Simulation summary

formula  space group  theory  result
lithiated spinel LiMnO₂  -  hybrid DFT (HSE06)  unit cell volume (32 atoms) 294.4 Å³; volume per atom 9.200 Å³
Hf4CoSe8  C2/m  DFT (PBEsol)  unit cell volume (Z = 2) 551.0 Å³; volume per atom 21.19 Å³
Ga₂NP  P6̄m2, hexagonal  DFT (LDA)  unit cell volume 65.88 Å³; number of atoms in the cell 4
In₄TeSeS₂  P3m1, trigonal  PBE+D3  unit cell volume 238.5 Å³; number of formula units Z 1